DFT results

At the r2SCAN + spin-orbit coupling level, monoclinic LiCa₂LaSe₄ (P2/m) shows a valence split off energy of 0.37 eV, a valence spin splitting of 0.00 meV, a valence spin splitting coefficient α of 0.00 eV Å, a conduction spin splitting of 0.00 meV and a conduction spin splitting coefficient α of 0.00 eV Å.